DFT results

| formula | space group | theory | result |
|---|---|---|---|
| Nb3RuCN2 | Immm, No. 71 | MACE-MPA-0 (machine-learned potential) | unit-cell volume (Z = 2) 164.8 Å³; volume per atom 11.77 Å³ |
| BeZn4Se5 | I-4m2, No. 119 | r2SCAN | unit-cell volume 431.5 Å³; number of atoms in the cell 20; volume per atom 21.58 Å³ |
| LiNa2BiBr6 | R3 | PBEsol | unit-cell volume (hexagonal axes, Z = 3) 929.2 Å³ |
| RbKMg2BiSb | Pmm2 | PBEsol | unit-cell volume (Z = 1) 199.4 Å³ |
| LaSi2Sb | P4/mmm, No. 123 | HSE06 | unit-cell volume (Z = 1) 89.35 Å³ |
| GeAs4 | R-3m, No. 166 | vdW-DF3-opt2 | unit-cell volume (hexagonal axes) 299.4 Å³; number of atoms in the cell 15 |
| Hg4STe3 | P3m1 | optB88-vdW | unit-cell volume 279.6 Å³; number of formula units Z 1 |
| Cd4S2SeTe | P-4m2, No. 115 | PET-MAD-S 1.6 (machine-learned potential) | unit-cell volume 227.9 Å³; number of formula units Z 1 |
| Ag2Cd | P63/mmc, No. 194 | PBE | unit-cell volume 240.0 Å³; number of atoms in the cell 12; volume per atom 20.00 Å³ |
| PbSO | P21212, No. 18 | r2SCAN+rVV10 | unit-cell volume 249.2 Å³; number of atoms in the cell 12 |
| RbAgSeTe2 | C2/c, No. 15 | PET-OMat-S (machine-learned potential) | unit-cell volume (20 atoms) 701.0 Å³; volume per atom 35.05 Å³ |
| Ba3Sr3Mn4Cr2O18 | P321, No. 150 | r2SCAN | unit-cell volume (30 atoms) 394.8 Å³ |
| Pb2Sb2S5 | Pnma | HSE06+D3 | unit-cell volume 852.1 Å³; number of atoms in the cell 36; volume per atom 23.67 Å³ |
| Ta2W3V4 | P-3m1, No. 164 | BEEF-vdW | unit-cell volume (Z = 1) 138.5 Å³ |
| Ga3BN3P | Cm, No. 8 | PBEsol | unit-cell volume (Z = 2) 187.7 Å³; volume per atom 11.73 Å³ |
| Ba2NH | P-3m1, No. 164 | HSE06 | unit-cell volume (4 atoms) 92.23 Å³ |
| GaAlTe2 | I4/mcm, No. 140 | r2SCAN | unit-cell volume (16 atoms) 463.8 Å³ |
| Ba2Ag3Ga | Pmm2, No. 25 | HSE12 | unit-cell volume 180.6 Å³; number of atoms in the cell 6 |
| Cs2HfCl2I4 | C2/m, No. 12 | r2SCAN | unit-cell volume (18 atoms) 741.0 Å³ |
| Sr2FeVO6 | P4/mmm | PBEsol | unit-cell volume (10 atoms) 110.4 Å³ |
| SrZrO2S | P4mm, No. 99 | rSCAN | unit-cell volume 92.30 Å³; number of formula units Z 1; volume per atom 18.46 Å³ |
| Hf3Ru4Al | R-3m, No. 166 | r2SCAN | unit-cell volume (hexagonal axes, Z = 3) 383.5 Å³; volume per atom 15.98 Å³ |
| LuNiGa | Pnma, No. 62 | r2SCAN | unit-cell volume (Z = 4) 201.4 Å³ |
| NaReO4 | I-42m, No. 121 | r2SCAN | unit-cell volume 180.2 Å³; number of atoms in the cell 12 |